Formula; Space group; Functional; Result
orthorhombic In₄Br₃F; Pmn2₁, orthorhombic; r2SCAN+rVV10; "In–F nearest-neighbor distance 2.29 Å; In–Br nearest-neighbor distance 2.96 Å"
monoclinic Ba₂NiP₃; P2₁/c, monoclinic; r2SCAN meta-GGA; "shortest P–P distance 2.17 Å; Ni–P nearest-neighbor distance 2.18 Å; Ba–P nearest-neighbor distance 3.23 Å"
triclinic C₁₈H₃₀N₄O₈S₂; P1̄, triclinic; r2SCAN+rVV10; O–S nearest-neighbor distance 1.52 Å
trigonal Cs₃KCr₂Br₉; P3̄m1, trigonal; r2SCAN+U+rVV10; "Cr–Br nearest-neighbor distance 2.52 Å; K–Br nearest-neighbor distance 3.03 Å; Cs–Br nearest-neighbor distance 3.77 Å"